First-principles data

DFT-r2SCAN run on Pb₃Mg₅Rb₂ (No. 139) finished: optical absorption per unit volume of a small spherical particle in water between 400 and 700 nm = 10 μm²/μm³, optical absorption per unit volume of a small spherical particle in water between 700 and 1350 nm = 2.8 μm²/μm³
DFT-r2SCAN run on FeCo₂Ge (No. 123) finished: optical absorption per unit volume of a small spherical particle in water between 400 and 700 nm = 13 μm²/μm³, optical absorption per unit volume of a small spherical particle in water between 700 and 1350 nm = 6.3 μm²/μm³
DFT-r2SCAN run on Al₂Ag₄Mg (No. 139) finished: optical absorption per unit volume of a small spherical particle in water between 400 and 700 nm = 14 μm²/μm³, optical absorption per unit volume of a small spherical particle in water between 700 and 1350 nm = 4.6 μm²/μm³
DFT-r2SCAN run on La₆O₅N (No. 12) finished: optical absorption per unit volume of a small spherical particle in water between 400 and 700 nm = 57 μm²/μm³, optical absorption per unit volume of a small spherical particle in water between 700 and 1350 nm = 4.3 μm²/μm³
DFT-r2SCAN run on Pd₅CaSrAs₂ (No. 123) finished: optical absorption per unit volume of a small spherical particle in water between 400 and 700 nm = 24 μm²/μm³, optical absorption per unit volume of a small spherical particle in water between 700 and 1350 nm = 8.2 μm²/μm³
DFT-r2SCAN run on CuNi₅Si₃ (No. 193) finished: optical absorption per unit volume of a small spherical particle in water between 400 and 700 nm = 20 μm²/μm³, optical absorption per unit volume of a small spherical particle in water between 700 and 1350 nm = 7.6 μm²/μm³
DFT-r2SCAN run on Sc₆As₃TeSe₂ (No. 12) finished: optical absorption per unit volume of a small spherical particle in water between 400 and 700 nm = 12 μm²/μm³, optical absorption per unit volume of a small spherical particle in water between 700 and 1350 nm = 14 μm²/μm³
r²SCAN+rVV10 run on Ag₄Cl₅ (No. 2) finished: optical absorption per unit volume of a small spherical particle in water between 400 and 700 nm = 3.7 μm²/μm³, optical absorption per unit volume of a small spherical particle in water between 700 and 1350 nm = 15 μm²/μm³
DFT-r2SCAN run on Sr4PtZn3 (Pmm2) finished: optical absorption per unit volume of a small spherical particle in water between 400 and 700 nm = 39 μm²/μm³, optical absorption per unit volume of a small spherical particle in water between 700 and 1350 nm = 6.7 μm²/μm³
DFT-r2SCAN run on Au₂ThGe₂ (No. 139) finished: optical absorption per unit volume of a small spherical particle in water between 400 and 700 nm = 13 μm²/μm³, optical absorption per unit volume of a small spherical particle in water between 700 and 1350 nm = 4.8 μm²/μm³
DFT-r2SCAN run on Ga₈Zn₃ (No. 221) finished: optical absorption per unit volume of a small spherical particle in water between 400 and 700 nm = 6.3 μm²/μm³, optical absorption per unit volume of a small spherical particle in water between 700 and 1350 nm = 1.5 μm²/μm³
DFT-r2SCAN run on Ru₂PaGd (No. 123) finished: optical absorption per unit volume of a small spherical particle in water between 400 and 700 nm = 10 μm²/μm³, optical absorption per unit volume of a small spherical particle in water between 700 and 1350 nm = 5.6 μm²/μm³
DFT-r2SCAN run on Ta₉Ni₂Se₆ (No. 189) finished: optical absorption per unit volume of a small spherical particle in water between 400 and 700 nm = 13 μm²/μm³, optical absorption per unit volume of a small spherical particle in water between 700 and 1350 nm = 4.7 μm²/μm³
DFT-r2SCAN run on CuPd₆Mn (No. 225) finished: optical absorption per unit volume of a small spherical particle in water between 400 and 700 nm = 16 μm²/μm³, optical absorption per unit volume of a small spherical particle in water between 700 and 1350 nm = 4.2 μm²/μm³
DFT-r2SCAN run on Mo3CrGa2C2 (P3m1) finished: optical absorption per unit volume of a small spherical particle in water between 400 and 700 nm = 12 μm²/μm³, optical absorption per unit volume of a small spherical particle in water between 700 and 1350 nm = 4.3 μm²/μm³
DFT-r2SCAN run on Au₄Pd₃Zr (No. 71) finished: optical absorption per unit volume of a small spherical particle in water between 400 and 700 nm = 12 μm²/μm³, optical absorption per unit volume of a small spherical particle in water between 700 and 1350 nm = 4.7 μm²/μm³